DFT results

| Compound | Symmetry | Method | Result |
|---|---|---|---|
| monoclinic Rh4GeAs3 | Pm, no. 6 | r2SCAN | As 4s PDOS per atom integrated over occupied states 1.6; E_F-referenced center of mass of the occupied As 4s partial DOS -12.22 eV; As 4p PDOS per atom integrated over occupied states 3.3; E_F-referenced center of mass of the occupied As 4p partial DOS -4.83 eV |
| monoclinic Re2AgTlO8 | C2/m, no. 12 | r2SCAN+rVV10 | Re 5d PDOS per atom integrated over occupied states 3.9; DOS-weighted average of E − E_VBM over occupied Re 5d states -5.37 eV; O 2p PDOS per atom integrated over occupied states 4.7; DOS-weighted average of E − E_VBM over occupied O 2p states -3.22 eV |
| monoclinic Al3NiY3 | C2/m, no. 12 | r2SCAN | Y 4d PDOS per atom integrated over occupied states 2.0; E_F-referenced center of mass of the occupied Y 4d partial DOS -1.69 eV; Ni 3d PDOS per atom integrated over occupied states 8.9; E_F-referenced center of mass of the occupied Ni 3d partial DOS -2.08 eV; Al 3p PDOS per atom integrated over occupied states 2.4; E_F-referenced center of mass of the occupied Al 3p partial DOS -2.16 eV |
| cubic YLaC3 | I2_13, no. 199 | r2SCAN | La 5d PDOS per atom integrated over occupied states 2.0; E_F-referenced center of mass of the occupied La 5d partial DOS -3.33 eV; La 4f PDOS per atom integrated over occupied states 0.2; E_F-referenced center of mass of the occupied La 4f partial DOS -2.53 eV; Y 4d PDOS per atom integrated over occupied states 1.8; E_F-referenced center of mass of the occupied Y 4d partial DOS -2.84 eV |
| triclinic Mn2F7 | P-1, no. 2 | r2SCAN+U+rVV10 | Mn 3d PDOS per atom integrated over occupied states 4.7; DOS-weighted average of E − E_VBM over occupied Mn 3d states -3.31 eV; F 2p PDOS per atom integrated over occupied states 5.5; DOS-weighted average of E − E_VBM over occupied F 2p states -2.90 eV |
| Pd2VTe3 | P21/m | r2SCAN+rVV10 | Te 5p PDOS per atom integrated over occupied states 4.2; E_F-referenced center of mass of the occupied Te 5p partial DOS -3.23 eV |
| tetragonal Zn2HoTbAs2O2 | P4mm, no. 99 | r2SCAN | Tb 5d PDOS per atom integrated over occupied states 1.4; DOS-weighted average of E − E_VBM over occupied Tb 5d states -4.62 eV; Ho 5d PDOS per atom integrated over occupied states 1.4; DOS-weighted average of E − E_VBM over occupied Ho 5d states -4.65 eV; Zn 3d PDOS per atom integrated over occupied states 10; DOS-weighted average of E − E_VBM over occupied Zn 3d states -7.56 eV |
| orthorhombic SnCrZnS4 | Imma, no. 74 | r2SCAN | Sn 5p PDOS per atom integrated over occupied states 1.9; S 3p PDOS per atom integrated over occupied states 4.8; E_F-referenced center of mass of the occupied S 3p partial DOS -4.41 eV |
| monoclinic ZrScCa2Sb4 | P2/m, no. 10 | r2SCAN+rVV10 | Sc 3d PDOS per atom integrated over occupied states 1.8; E_F-referenced center of mass of the occupied Sc 3d partial DOS -1.52 eV; Zr 4d PDOS per atom integrated over occupied states 2.8; E_F-referenced center of mass of the occupied Zr 4d partial DOS -2.06 eV; Sb 5s PDOS per atom integrated over occupied states 1.7; E_F-referenced center of mass of the occupied Sb 5s partial DOS -8.67 eV |
| Sc4Nb2In3N3 | C2/c | r2SCAN | Sc 3d PDOS per atom integrated over occupied states 1.7; E_F-referenced center of mass of the occupied Sc 3d partial DOS -2.65 eV; Nb 4d PDOS per atom integrated over occupied states 3.9; E_F-referenced center of mass of the occupied Nb 4d partial DOS -2.73 eV; In 5s PDOS per atom integrated over occupied states 1.2; E_F-referenced center of mass of the occupied In 5s partial DOS -5.58 eV |
| tetragonal Pd5Sc4Ca | P4/mmm, no. 123 | r2SCAN | Sc 3d PDOS per atom integrated over occupied states 1.7; E_F-referenced center of mass of the occupied Sc 3d partial DOS -2.47 eV; Pd 4d PDOS per atom integrated over occupied states 9.3; E_F-referenced center of mass of the occupied Pd 4d partial DOS -3.57 eV |
| tetragonal Pt4MgY2Ge3 | P-4m2, no. 115 | r2SCAN | Ge 4p PDOS per atom integrated over occupied states 3.1; E_F-referenced center of mass of the occupied Ge 4p partial DOS -3.96 eV |
| tetragonal Ru2SrGeP | I4mm, no. 107 | r2SCAN | Ru 4d PDOS per atom integrated over occupied states 7.6; E_F-referenced center of mass of the occupied Ru 4d partial DOS -2.47 eV; Ge 4s PDOS per atom integrated over occupied states 1.5; E_F-referenced center of mass of the occupied Ge 4s partial DOS -8.96 eV; Ge 4p PDOS per atom integrated over occupied states 2.9; E_F-referenced center of mass of the occupied Ge 4p partial DOS -3.24 eV |
| trigonal TiHf2Ba3O9 | P-3m1, no. 164 | r2SCAN | Ba 5p PDOS per atom integrated over occupied states 5.9; DOS-weighted average of E − E_VBM over occupied Ba 5p states -10.39 eV; Hf 5d PDOS per atom integrated over occupied states 1.8; DOS-weighted average of E − E_VBM over occupied Hf 5d states -2.85 eV; Ti 3d PDOS per atom integrated over occupied states 2.0; DOS-weighted average of E − E_VBM over occupied Ti 3d states -2.81 eV |
| orthorhombic Sn2RhLa3 | Pnma, no. 62 | r2SCAN | La 5d PDOS per atom integrated over occupied states 2.0; E_F-referenced center of mass of the occupied La 5d partial DOS -1.86 eV; La 4f PDOS per atom integrated over occupied states 0.2; E_F-referenced center of mass of the occupied La 4f partial DOS -1.39 eV; Rh 4d PDOS per atom integrated over occupied states 8.3; E_F-referenced center of mass of the occupied Rh 4d partial DOS -2.34 eV |
| triclinic C5H6N2NiO6 | P-1, no. 2 | r2SCAN+U+rVV10 | N 2p PDOS per atom integrated over occupied states 3.4; DOS-weighted average of E − E_VBM over occupied N 2p states -5.50 eV; H 1s PDOS per atom integrated over occupied states 0.4; DOS-weighted average of E − E_VBM over occupied H 1s states -7.47 eV |
| triclinic C6H8O6U | P-1, no. 2 | r2SCAN+rVV10 | U 6d PDOS per atom integrated over occupied states 1.7; DOS-weighted average of E − E_VBM over occupied U 6d states -3.15 eV; U 5f PDOS per atom integrated over occupied states 2.6; DOS-weighted average of E − E_VBM over occupied U 5f states -1.25 eV; H 1s PDOS per atom integrated over occupied states 0.7; DOS-weighted average of E − E_VBM over occupied H 1s states -3.61 eV |
| triclinic MnFeB2O6 | P-1, no. 2 | r2SCAN+U | O 2p PDOS per atom integrated over occupied states 5.0; DOS-weighted average of E − E_VBM over occupied O 2p states -4.03 eV |
| hexagonal Bi2RuZr6 | P-62m, no. 189 | r2SCAN | Bi 6p PDOS per atom integrated over occupied states 3.6; E_F-referenced center of mass of the occupied Bi 6p partial DOS -3.52 eV |
| hexagonal GaRhTi | P-62m, no. 189 | r2SCAN | Ti 3d PDOS per atom integrated over occupied states 2.8; E_F-referenced center of mass of the occupied Ti 3d partial DOS -2.08 eV; Rh 4d PDOS per atom integrated over occupied states 8.3; E_F-referenced center of mass of the occupied Rh 4d partial DOS -3.17 eV; Ga 4s PDOS per atom integrated over occupied states 1.1; E_F-referenced center of mass of the occupied Ga 4s partial DOS -7.18 eV |
| tetragonal ZnPtLaGe2 | I-4m2, no. 119 | r2SCAN | La 5d PDOS per atom integrated over occupied states 2.3; E_F-referenced center of mass of the occupied La 5d partial DOS -2.75 eV; La 4f PDOS per atom integrated over occupied states 0.2; E_F-referenced center of mass of the occupied La 4f partial DOS -2.03 eV; Pt 5d PDOS per atom integrated over occupied states 9.0; E_F-referenced center of mass of the occupied Pt 5d partial DOS -3.64 eV |
| monoclinic CsI4 | P2_1/c, no. 14 | r2SCAN+rVV10 | Cs 5p PDOS per atom integrated over occupied states 6.0; DOS-weighted average of E − E_VBM over occupied Cs 5p states -7.44 eV; I 5p PDOS per atom integrated over occupied states 5.2; DOS-weighted average of E − E_VBM over occupied I 5p states -1.60 eV |
| tetragonal Au2AgNi | P4/mmm, no. 123 | r2SCAN | Ni 3d PDOS per atom integrated over occupied states 8.9; E_F-referenced center of mass of the occupied Ni 3d partial DOS -1.20 eV; Ag 4d PDOS per atom integrated over occupied states 9.9; E_F-referenced center of mass of the occupied Ag 4d partial DOS -4.62 eV; Au 5d PDOS per atom integrated over occupied states 9.7; E_F-referenced center of mass of the occupied Au 5d partial DOS -4.54 eV |
| BaAg8In4 | I4/mmm | r2SCAN | In 5p PDOS per atom integrated over occupied states 2.7; E_F-referenced center of mass of the occupied In 5p partial DOS -3.03 eV |